Computed values

| formula | symmetry | theory | result |
|---|---|---|---|
| Ba4PI3 | No. 65 | r²SCAN+rVV10 | states at the Fermi level per eV per atom of its element (Ba 5d) 0.72; states at the Fermi level per eV per atom of its element (P 3p) 0.040; states at the Fermi level per eV per atom of its element (I 5p) 0.033 |
| intermetallic MoRh5Pt6 | No. 71 | DFT (r2SCAN) | states at the Fermi level per eV per atom of its element (Mo 4d) 0.61; states at the Fermi level per eV per atom of its element (Rh 4d) 1.44; states at the Fermi level per eV per atom of its element (Pt 5d) 0.96 |
| Ti3Pd2Pt3 | Immm | DFT (r2SCAN) | states at the Fermi level per eV per atom of its element (Ti 3d) 1.26; states at the Fermi level per eV per atom of its element (Pd 4d) 0.20; states at the Fermi level per eV per atom of its element (Pt 5d) 0.29 |
| intermetallic Sc8MnZn2 | No. 12 | DFT (r2SCAN) | states at the Fermi level per eV per atom of its element (Sc 3d) 0.67; states at the Fermi level per eV per atom of its element (Mn 3d) 0.53; states at the Fermi level per eV per atom of its element (Zn 3d) 0.016 |
| intermetallic NbCo3Ga2 | No. 123 | DFT (r2SCAN) | states at the Fermi level per eV per atom of its element (Nb 4d) 0.68; states at the Fermi level per eV per atom of its element (Co 3d) 0.44; states at the Fermi level per eV per atom of its element (Ga 4s) 0.014; states at the Fermi level per eV per atom of its element (Ga 4p) 0.11 |
| vanadium molybdenum phosphide VMoP2 | No. 164 | DFT (r2SCAN) | states at the Fermi level per eV per atom of its element (V 3d) 0.99; states at the Fermi level per eV per atom of its element (Mo 4d) 0.59; states at the Fermi level per eV per atom of its element (P 3p) 0.067 |
| intermetallic Sr2PdZn5 | No. 63 | DFT (r2SCAN) | states at the Fermi level per eV per atom of its element (Sr 4d) 0.69; states at the Fermi level per eV per atom of its element (Pd 4d) 0.14; states at the Fermi level per eV per atom of its element (Zn 3d) 0.006 |
| intermetallic Sc4NiRh2Pt | No. 166 | DFT (r2SCAN) | states at the Fermi level per eV per atom of its element (Sc 3d) 0.33; states at the Fermi level per eV per atom of its element (Ni 3d) 0.49; states at the Fermi level per eV per atom of its element (Rh 4d) 0.42; states at the Fermi level per eV per atom of its element (Pt 5d) 0.20 |
| YPdAgAu | F-43m | DFT (r2SCAN) | states at the Fermi level per eV per atom of its element (Y 4d) 0.64; states at the Fermi level per eV per atom of its element (Pd 4d) 0.14; states at the Fermi level per eV per atom of its element (Ag 4d) 0.040; states at the Fermi level per eV per atom of its element (Au 5d) 0.067 |
| intermetallic Y4Ir3Au | No. 123 | DFT (r2SCAN) | states at the Fermi level per eV per atom of its element (Y 4d) 0.37; states at the Fermi level per eV per atom of its element (Ir 5d) 0.48; states at the Fermi level per eV per atom of its element (Au 5d) 0.095 |
| intermetallic Ca7Y | No. 225 | DFT (r2SCAN) | states at the Fermi level per eV per atom of its element (Ca 3d) 0.44; states at the Fermi level per eV per atom of its element (Y 4d) 1.20 |
| C28H26FeN4O18 | No. 2 | r²SCAN+rVV10 | states at the Fermi level per eV per atom of its element (N 2p) 0.22; states at the Fermi level per eV per atom of its element (H 1s) 0.001; states at the Fermi level per eV per atom of its element (Fe 3d) 4.76; states at the Fermi level per eV per atom of its element (C 2p) 0.094; states at the Fermi level per eV per atom of its element (O 2p) 0.021 |